r2SCAN run on Ca2NiWO6 [P21/c] (remark: other calculations of this phase find no net moment) finished: total magnetic moment per formula unit = 2.0 μB
PBE run on RuCoPdNi [#47] (remark: another spin order may be lower) finished: total magnetic moment per formula unit = 4.13 μB
r2SCAN run on YRh6Sb4 [#187] finished: total magnetic moment per formula unit = 0.00 μB
HSE06 run on LaVO3 [Pnma] (remark: not the ground state) finished: total magnetic moment per formula unit = 2.0 μB
r2SCAN+D4 run on AcHO [F-43m] finished: total magnetic moment per formula unit = 0.00 μB
HSE06 run on Cs2LiCrBr6 [P-3m1] (remark: other calculations of this phase find no net moment) finished: total magnetic moment per formula unit = 3.0 μB
r2SCAN run on MnRuP [P4/nmm] finished: total magnetic moment per formula unit = 0.00 μB
r2SCAN+D4 run on MoNCl3 [P-1] finished: total magnetic moment per formula unit = 0.00 μB
PBE run on NaGdO2 [#141] (remark: other calculations of this phase find no net moment) finished: total magnetic moment per formula unit = 7.0 μB
r2SCAN+rVV10 run on RuC3O3Br2 [C2/m] finished: total magnetic moment per formula unit = 0.00 μB
r2SCAN run on Hf3B2O [#156] finished: total magnetic moment per formula unit = 0.00 μB
r2SCAN+rVV10 run on BaI2·H2O [#62] finished: total magnetic moment per formula unit = 0.00 μB